Simulation summary

compound  space group  method  result
monoclinic LiPdCl4  P21/c  r2SCAN+rVV10 shifted to the HSE06 gap  theoretical energy difference ΔE (absorption onset minus band gap) 0.05 eV; photon energy hν at the 10 per micron onset of direct absorption 2.09 eV; limiting efficiency of a 0.5-micrometre-thick solar cell based on the direct absorption spectrum 21.5 %
orthorhombic LaTaON2  Pmc21  r2SCAN shifted to the HSE06 gap  theoretical energy difference ΔE (absorption onset minus band gap) 0.58 eV; photon energy hν at the 10 per micron onset of direct absorption 3.12 eV; coefficient of direct absorption for 589 nm light 0.00 per μm; limiting efficiency of a 0.5-micrometre-thick solar cell based on the direct absorption spectrum 7.9 %
monoclinic Ca3Fe6Sn2O16  Pm  r2SCAN+U shifted to the HSE06 gap  theoretical energy difference ΔE (absorption onset minus band gap) 0.57 eV; photon energy hν at the 10 per micron onset of direct absorption 3.78 eV; coefficient of direct absorption for 589 nm light 0.00 per μm; limiting efficiency of a 0.5-micrometre-thick solar cell based on the direct absorption spectrum 3.3 %
Ag5Au3S4  P1  r2SCAN shifted to the HSE06 gap  theoretical energy difference ΔE (absorption onset minus band gap) 0.45 eV; photon energy hν at the 10 per micron onset of direct absorption 2.20 eV; coefficient of direct absorption for 589 nm light 7.3 per μm; limiting efficiency of a 0.5-micrometre-thick solar cell based on the direct absorption spectrum 19.3 %
triclinic C9H10N2S2  P-1  r2SCAN+rVV10 shifted to the HSE06 gap  theoretical energy difference ΔE (absorption onset minus band gap) 0.01 eV; photon energy hν at the 10 per micron onset of direct absorption 3.15 eV; coefficient of direct absorption for 589 nm light 0.00 per μm; limiting efficiency of a 0.5-micrometre-thick solar cell based on the direct absorption spectrum 3.7 %
tetragonal Mn3Ga2Cr12Se24  I-4m2  r2SCAN shifted to the HSE06 gap  theoretical energy difference ΔE (absorption onset minus band gap) 0.47 eV; photon energy hν at the 10 per micron onset of direct absorption 1.91 eV; coefficient of direct absorption for 589 nm light 18 per μm; limiting efficiency of a 0.5-micrometre-thick solar cell based on the direct absorption spectrum 20.1 %
Pu2ONBr  C2/m  r2SCAN shifted to the HSE06 gap  theoretical energy difference ΔE (absorption onset minus band gap) 0.41 eV; photon energy hν at the 10 per micron onset of direct absorption 1.98 eV; coefficient of direct absorption for 589 nm light 25 per μm; limiting efficiency of a 0.5-micrometre-thick solar cell based on the direct absorption spectrum 17.6 %
monoclinic Sr2YAgSe4  P2/m  r2SCAN+rVV10 shifted to the HSE06 gap  theoretical energy difference ΔE (absorption onset minus band gap) 1.20 eV; photon energy hν at the 10 per micron onset of direct absorption 3.37 eV; coefficient of direct absorption for 589 nm light 0.096 per μm; limiting efficiency of a 0.5-micrometre-thick solar cell based on the direct absorption spectrum 5.2 %
orthorhombic SrCuScTe2Se  Cmcm  r2SCAN+rVV10 shifted to the HSE06 gap  theoretical energy difference ΔE (absorption onset minus band gap) 0.50 eV; photon energy hν at the 10 per micron onset of direct absorption 2.42 eV; coefficient of direct absorption for 589 nm light 5.0 per μm; limiting efficiency of a 0.5-micrometre-thick solar cell based on the direct absorption spectrum 18.8 %
rhombohedral Cs4CdSb2  R-3m  r2SCAN+rVV10 shifted to the HSE06 gap  theoretical energy difference ΔE (absorption onset minus band gap) 0.62 eV; photon energy hν at the 10 per micron onset of direct absorption 2.30 eV; coefficient of direct absorption for 589 nm light 1.7 per μm; limiting efficiency of a 0.5-micrometre-thick solar cell based on the direct absorption spectrum 14.7 %
orthorhombic La3MoO7  Pmn21  r2SCAN+U shifted to the HSE06 gap  theoretical energy difference ΔE (absorption onset minus band gap) 0.13 eV; photon energy hν at the 10 per micron onset of direct absorption 1.79 eV; limiting efficiency of a 0.5-micrometre-thick solar cell based on the direct absorption spectrum 16.7 %
trigonal PuMnBe2H8  P-31m  r2SCAN shifted to the HSE06 gap  theoretical energy difference ΔE (absorption onset minus band gap) 0.42 eV; photon energy hν at the 10 per micron onset of direct absorption 2.97 eV; coefficient of direct absorption for 589 nm light 0.00 per μm; limiting efficiency of a 0.5-micrometre-thick solar cell based on the direct absorption spectrum 4.6 %
monoclinic Rb2In2As2O  C2/m  r2SCAN+rVV10 shifted to the HSE06 gap  theoretical energy difference ΔE (absorption onset minus band gap) 0.04 eV; photon energy hν at the 10 per micron onset of direct absorption 2.74 eV; coefficient of direct absorption for 589 nm light 4.3 per μm; limiting efficiency of a 0.5-micrometre-thick solar cell based on the direct absorption spectrum 28.2 %
hexagonal Ba3InBi3  P63/m  r2SCAN shifted to the HSE06 gap with spin–orbit coupling  theoretical energy difference ΔE (absorption onset minus band gap) 0.31 eV; photon energy hν at the 10 per micron onset of direct absorption 1.34 eV; coefficient of direct absorption for 589 nm light 33 per μm; limiting efficiency of a 0.5-micrometre-thick solar cell based on the direct absorption spectrum 21.0 %
monoclinic NaTl2UCl6  C2/m  r2SCAN+U shifted to the HSE06 gap  theoretical energy difference ΔE (absorption onset minus band gap) 0.57 eV; photon energy hν at the 10 per micron onset of direct absorption 5.67 eV; coefficient of direct absorption for 589 nm light 0.00 per μm; limiting efficiency of a 0.5-micrometre-thick solar cell based on the direct absorption spectrum 8.2 %
Fe2GaCl8  Cm  r2SCAN+U+rVV10 shifted to the HSE06 gap  theoretical energy difference ΔE (absorption onset minus band gap) 0.18 eV; photon energy hν at the 10 per micron onset of direct absorption 1.55 eV; coefficient of direct absorption for 589 nm light 0.00 per μm; limiting efficiency of a 0.5-micrometre-thick solar cell based on the direct absorption spectrum 17.3 %
trigonal KMnRuO6  P312  r2SCAN shifted to the HSE06 gap  theoretical energy difference ΔE (absorption onset minus band gap) 0.03 eV; photon energy hν at the 10 per micron onset of direct absorption 2.09 eV; coefficient of direct absorption for 589 nm light 11 per μm; limiting efficiency of a 0.5-micrometre-thick solar cell based on the direct absorption spectrum 26.2 %
trigonal Zr3TeCl7  P3m1  r2SCAN+rVV10 shifted to the HSE06 gap  theoretical energy difference ΔE (absorption onset minus band gap) 0.12 eV; photon energy hν at the 10 per micron onset of direct absorption 1.68 eV; coefficient of direct absorption for 589 nm light 4.4 per μm; limiting efficiency of a 0.5-micrometre-thick solar cell based on the direct absorption spectrum 22.0 %
triclinic C13H14N2O  P-1  r2SCAN+rVV10 shifted to the HSE06 gap  theoretical energy difference ΔE (absorption onset minus band gap) 0.11 eV; photon energy hν at the 10 per micron onset of direct absorption 2.71 eV; coefficient of direct absorption for 589 nm light 0.00 per μm; limiting efficiency of a 0.5-micrometre-thick solar cell based on the direct absorption spectrum 8.3 %
ScTaCo2Sb2  Pmn21  r2SCAN shifted to the HSE06 gap  theoretical energy difference ΔE (absorption onset minus band gap) 0.56 eV; photon energy hν at the 10 per micron onset of direct absorption 2.02 eV; coefficient of direct absorption for 589 nm light 19 per μm; limiting efficiency of a 0.5-micrometre-thick solar cell based on the direct absorption spectrum 18.2 %
orthorhombic AgMnO2  Cmcm  r2SCAN+U shifted to the HSE06 gap  theoretical energy difference ΔE (absorption onset minus band gap) 0.52 eV; photon energy hν at the 10 per micron onset of direct absorption 3.66 eV; coefficient of direct absorption for 589 nm light 0.00 per μm; limiting efficiency of a 0.5-micrometre-thick solar cell based on the direct absorption spectrum 7.6 %
LiVO2Cl2  P21  r2SCAN shifted to the HSE06 gap  theoretical energy difference ΔE (absorption onset minus band gap) 0.05 eV; photon energy hν at the 10 per micron onset of direct absorption 2.80 eV; coefficient of direct absorption for 589 nm light 0.00 per μm; limiting efficiency of a 0.5-micrometre-thick solar cell based on the direct absorption spectrum 9.5 %
monoclinic CoMnFe(PO4)3  Pm  r2SCAN+U shifted to the HSE06 gap  theoretical energy difference ΔE (absorption onset minus band gap) 0.22 eV; photon energy hν at the 10 per micron onset of direct absorption 3.04 eV; coefficient of direct absorption for 589 nm light 0.00 per μm; limiting efficiency of a 0.5-micrometre-thick solar cell based on the direct absorption spectrum 9.9 %
monoclinic Rb5N2I4  P2/m  r2SCAN+rVV10 shifted to the HSE06 gap  theoretical energy difference ΔE (absorption onset minus band gap) 1.16 eV; photon energy hν at the 10 per micron onset of direct absorption 5.86 eV; coefficient of direct absorption for 589 nm light 0.051 per μm; limiting efficiency of a 0.5-micrometre-thick solar cell based on the direct absorption spectrum 5.2 %
orthorhombic K2SrCdP2  Pmc21  r2SCAN+rVV10 shifted to the HSE06 gap  theoretical energy difference ΔE (absorption onset minus band gap) 0.06 eV; photon energy hν at the 10 per micron onset of direct absorption 2.54 eV; coefficient of direct absorption for 589 nm light 4.9 per μm; limiting efficiency of a 0.5-micrometre-thick solar cell based on the direct absorption spectrum 30.3 %
BaNiUS4  P-1  r2SCAN shifted to the HSE06 gap  theoretical energy difference ΔE (absorption onset minus band gap) 0.17 eV; photon energy hν at the 10 per micron onset of direct absorption 1.66 eV; coefficient of direct absorption for 589 nm light 33 per μm; limiting efficiency of a 0.5-micrometre-thick solar cell based on the direct absorption spectrum 26.0 %
trigonal Bi2O2S  P-3m1  r2SCAN shifted to the HSE06 gap with spin–orbit coupling  theoretical energy difference ΔE (absorption onset minus band gap) 0.25 eV; photon energy hν at the 10 per micron onset of direct absorption 2.59 eV; coefficient of direct absorption for 589 nm light 0.84 per μm; limiting efficiency of a 0.5-micrometre-thick solar cell based on the direct absorption spectrum 17.1 %
Rb2HgSeBr6  I4/mmm  r2SCAN+rVV10 shifted to the HSE06 gap  theoretical energy difference ΔE (absorption onset minus band gap) 0.09 eV; photon energy hν at the 10 per micron onset of direct absorption 1.92 eV; limiting efficiency of a 0.5-micrometre-thick solar cell based on the direct absorption spectrum 24.0 %
triclinic RbSbH2Br8  P-1  r2SCAN+rVV10 shifted to the HSE06 gap  theoretical energy difference ΔE (absorption onset minus band gap) 0.14 eV; photon energy hν at the 10 per micron onset of direct absorption 2.39 eV; coefficient of direct absorption for 589 nm light 0.00 per μm; limiting efficiency of a 0.5-micrometre-thick solar cell based on the direct absorption spectrum 17.1 %
trigonal HgGaSBr  P3m1  r2SCAN+rVV10 shifted to the HSE06 gap  theoretical energy difference ΔE (absorption onset minus band gap) 0.94 eV; photon energy hν at the 10 per micron onset of direct absorption 2.66 eV; coefficient of direct absorption for 589 nm light 0.00 per μm; limiting efficiency of a 0.5-micrometre-thick solar cell based on the direct absorption spectrum 8.6 %
orthorhombic Bi3InSe6  Cmc21  r2SCAN shifted to the HSE06 gap with spin–orbit coupling  theoretical energy difference ΔE (absorption onset minus band gap) 0.06 eV; photon energy hν at the 10 per micron onset of direct absorption 1.25 eV; coefficient of direct absorption for 589 nm light 50 per μm; limiting efficiency of a 0.5-micrometre-thick solar cell based on the direct absorption spectrum 30.8 %
Sr7HfN6  Pbcn  r2SCAN shifted to the HSE06 gap  theoretical energy difference ΔE (absorption onset minus band gap) 0.37 eV; photon energy hν at the 10 per micron onset of direct absorption 3.13 eV; coefficient of direct absorption for 589 nm light 0.22 per μm; limiting efficiency of a 0.5-micrometre-thick solar cell based on the direct absorption spectrum 13.6 %